[derived from AMSET without the carriers' screening of phonons (r²SCAN's bands fitted to HSE06's, with spin-orbit coupling), and from the phonons' Boltzmann equation (r²SCAN)] Cu2HfSe3 (space group C2/m), temperature: 300: peak figure of merit with holes at 900 K for the lattice scaled from 300 K = 1.27